r2SCAN gives the Y-Cu-Au compound YCuAu4 (space group R3m) a cell volume (hexagonal axes) of 328.5 Å³ and a number of formula units Z of 3.

HSE06 predicts that the Co-Cu-Al compound Co5CuAl6 (space group Cmmm) (remark: doubtful) has a cell volume (24 atoms) of 287.5 Å³.

SevenNet-l3i5 (machine-learned potential) predicts that the V-Pt compound VPt (space group Cmmm) has a conventional cell volume (Z = 4) of 115.1 Å³.

r2SCAN gives Sc4TaFe19P12 (space group Pm) a cell volume of 447.8 Å³ and a number of atoms in the cell of 36.

PET-OMat-S+D3(BJ) (machine-learned potential) gives Bi2Sb2S3Se3 (space group R3m) a volume of the unit cell (hexagonal axes, 30 atoms) of 782.9 Å³ and a volume per atom of 26.10 Å³.

PBEsol predicts that Au1 Cs1 S1 Se2 (space group C2/c) has a unit cell volume (Z = 4) of 594.5 Å³.

PBE+D3(BJ) gives BiSe (bismuth monoselenide) (space group P21/c) a conventional cell volume (8 atoms) of 236.8 Å³.

MACE-MPA-0 (machine-learned potential) gives Na2MnBr2Cl2 (space group Pmm2) a volume of the unit cell (Z = 2) of 388.0 Å³.